SrCaMnTiO6 [Pma2, No. 28]
functional: r2SCAN+U
field gradient Vzz (Ti): 3.62 ×10²¹ V/m²
field gradient's asymmetry (Ti): 0.20
quadrupole coupling size (Ti): 21.6 MHz
highest NQR line (Ti): 4.61 MHz

Ir-Co compound Ir3Co5 [I4/mmm, No. 139], neutral antisite cobalt on the iridium sublattice (next to 8 Co and 4 Ir), Ir-rich limit, 32-atom supercell
functional: PBEsol
defect formation energy: -0.04 eV

B-type Ho2O3
functional: HSE06
lattice thermal conductivity in its best direction at 300 K by the Boltzmann equation in HSE06: 4.87 W/(m K)

Sr-Ca-Cu compound SrCa2Cu2 [Cmc2_1, No. 36]
functional: r2SCAN
bulk modulus: 24 GPa

Pd9In2Bi [P4/mmm]
functional: r2SCAN
unscreened plasma energy of free electrons: 3.52 eV
least unscreened plasma energy over polarisations: 3.26 eV
plasmonic quality −ε1/ε2 at 633 nm: 0.31
sunlight absorbed by an opaque piece: 36 %
daylight through a 10 nm film: 17 %
width of hyperbolic range: 0.00 eV

Nb3Al2C(100)/NaI(100)
functional: r2SCAN+rVV10
remark: this method failed a lab check: work of separation
work of separation: 0.642 J/m²

ruthenium hafnium silicide Ru2HfSi [Fm-3m, No. 225], arsenic-on-silicon substitution, optimal growth conditions for forming the defect
functional: r2SCAN with HSE06 band edges
formation energy with Fermi level at valence band top (charge +1): 0.57 eV
formation energy with Fermi level at valence band top (charge 0): 1.41 eV

Ni-Ir compound Ni5Ir [Cmmm, No. 65]
functional: r2SCAN
plasma frequency: 5.45 eV
rms Fermi velocity: 3.31 ×10⁵ m/s
resistivity times mean free path: 6.97 ×10⁻¹⁶ Ω m²
lowest plasma frequency: 4.99 eV
highest plasma frequency: 5.88 eV
resistivity times mean free path along best axis: 6.21 ×10⁻¹⁶ Ω m²